Crystal & Space group & Method & Result \\
\hline
Ti₂Pd₅Cu & I4/mmm & MACE-MPA-0 (machine-learned potential) & volume of the unit cell 236.3 Å³; number of atoms in the cell 16 \\
karrooite (MgTi₂O₅) & - & r2SCAN & unit cell volume 363.2 Å³; number of formula units Z 4 \\
Tl₂SiTe₂Se & P2₁/c & r2SCAN+rVV10 & unit-cell volume 746.9 Å³; number of formula units Z 4; volume per atom 31.12 Å³ \\
NbPdGe & I4/mmm & vdW-DF-cx & conventional cell volume 189.3 Å³; number of atoms in the cell 12 \\